Calculated properties

According to DFT-r2SCAN, LaCu4GeP2 (space group P4/nmm) has a wavelength of the dip in R(λ) of 740 nm and a reflectance at the dip minimum of 42 %. At the DFT-r2SCAN level, Sc2BiO (space group P4/nmm) shows a wavelength of the dip in R(λ) of 660 nm and a reflectance at the dip minimum of 36 %. According to DFT-r2SCAN, Ca2YGa4 (space group Immm) has a wavelength of the dip in R(λ) of 390 nm and a reflectance at the dip minimum of 38 %. According to DFT-r2SCAN, Ba2RhCu3Sb4 (space group P-4m2) has a wavelength of the dip in R(λ) of 550 nm and a reflectance at the dip minimum of 38 %. At the r2SCAN+U+rVV10 level, K2CoBr2Cl4 (space group C2/m) shows a wavelength of the dip in R(λ) of 650 nm and a reflectance at the dip minimum of 5 %. At the DFT-r2SCAN level, LaAu2ZnGa2 (space group P-3m1) shows a wavelength of the dip in R(λ) of 470 nm and a reflectance at the dip minimum of 48 %. According to DFT-r2SCAN, SrCa2Ir (space group Cmcm) has a wavelength of the dip in R(λ) of 740 nm and a reflectance at the dip minimum of 48 %. According to DFT-r2SCAN, PtInGe (space group R-3m) has a wavelength of the dip in R(λ) of 540 nm and a reflectance at the dip minimum of 50 %. At the DFT-r2SCAN level, Ag2Au (space group I4/mmm) shows a wavelength of the dip in R(λ) of 410 nm and a reflectance at the dip minimum of 28 %. At the DFT-r2SCAN level, Au2In2Sn (space group Cmcm) shows a wavelength of the dip in R(λ) of 700 nm and a reflectance at the dip minimum of 67 %. At the DFT-r2SCAN level, Sc3Zr3RuBi2 (space group P-62m) shows a wavelength of the dip in R(λ) of 510 nm and a reflectance at the dip minimum of 43 %. According to DFT-r2SCAN, ScNi4Ga (space group F-43m) has a wavelength of the dip in R(λ) of 410 nm and a reflectance at the dip minimum of 45 %. At the DFT-r2SCAN level, SrRh6Sn6 (space group Immm) shows a wavelength of the dip in R(λ) of 410 nm and a reflectance at the dip minimum of 44 %. At the DFT-r2SCAN level, MgIrGa (space group I4mm) shows a wavelength of the dip in R(λ) of 460 nm and a reflectance at the dip minimum of 44 %. According to DFT-r2SCAN, Bi6VO12 (space group R-3) has a wavelength of the dip in R(λ) of 450 nm and a reflectance at the dip minimum of 16 %. At the DFT-r2SCAN level, FeRh2Zn (space group P4/mmm) shows a wavelength of the dip in R(λ) of 490 nm and a reflectance at the dip minimum of 58 %.